Formula; Symmetry; Functional; Unscreened Drude plasma frequency ħω_p [eV]; Minimum unscreened plasma energy over polarizations [eV]; Position of the lowest plasmon resonance [eV]; Localized surface plasmon resonance quality factor −ε1/ε2 at 633 nm; Fraction of incident sunlight absorbed by an opaque specimen [%]; Daylight transmission at 10 nm thickness [%]
intermetallic YNiCu11; C2/m; r2SCAN; 5.09; 4.23; 8.11; 0.66; 28; 27